Calculated properties

| Compound | Theory | Result |
|---|---|---|
| Pm-3m YAg(110) on Immm RbO(011) | r2SCAN+rVV10 | minimum distance across the interface d_min 2.07 Å; potential step due to the interface dipole 3.52 eV |
| HfSi₂(021)/InVO₄(112) interface | r2SCAN+rVV10 | minimum distance across the interface d_min 1.67 Å; potential step due to the interface dipole -0.79 eV |
| Pm-3n Mo3Ge(100) on Fm-3m MgSe(100) | r2SCAN+rVV10 | minimum distance across the interface d_min 2.49 Å; potential step due to the interface dipole 0.61 eV |
| Y₃Ge₄(001)/orthorhombic perovskite BaTiO₃(010) interface | r2SCAN+rVV10 | minimum distance across the interface d_min 2.18 Å; potential step due to the interface dipole -0.479 eV |
| VRh₃(110)/AlSb(110) interface | r2SCAN+rVV10 | minimum distance across the interface d_min 2.33 Å; potential step due to the interface dipole -0.36 eV |
| Ta₂C(011̄1)/PdSe(110) interface | r2SCAN+rVV10 | minimum distance across the interface d_min 2.09 Å; potential step due to the interface dipole -0.58 eV |
| Pb(111)/Mg₂NF(001) interface | r2SCAN+rVV10 | minimum distance across the interface d_min 2.64 Å; potential step due to the interface dipole 1.23 eV |
| Sr₃P₄(100)/Cu₃TaTe₄(110) interface | r2SCAN+rVV10 | minimum distance across the interface d_min 2.25 Å |
| R3c BiFeO3(11-20) on F-43m GaAs(110) | r2SCAN+rVV10 | minimum distance across the interface d_min 1.86 Å |
| I4/mmm In(101) on R-3m Bi2Te3(0001) | r2SCAN+rVV10 | minimum distance across the interface d_min 3.16 Å |
| Cu₆Sn₅(001)/SiS₂(110) interface | r2SCAN+rVV10 | minimum distance across the interface d_min 2.35 Å; potential step due to the interface dipole 0.66 eV |
| Cu₃TaTe₄(110)/K₂PtCl₄(201) interface | r2SCAN+rVV10 | minimum distance across the interface d_min 2.21 Å |
| PaN(100)/AlF₃(011̄2) interface | r2SCAN+rVV10 | minimum distance across the interface d_min 2.38 Å; potential step due to the interface dipole -1.91 eV |
| PdAs₂(100)/Cu₂CdSiTe₄(001) interface | r2SCAN+rVV10 | minimum distance across the interface d_min 2.42 Å; potential step due to the interface dipole 0.46 eV |
| Cr₅B₃(001)/AlGa₃N₄(010) [wurtzite (11-20)] interface | r2SCAN+rVV10 | minimum distance across the interface d_min 1.96 Å; potential step due to the interface dipole 0.46 eV |
| Cu₂HgGeS₄(001)/MgAl₂O₄(100) interface | r2SCAN+rVV10 | minimum distance across the interface d_min 1.83 Å |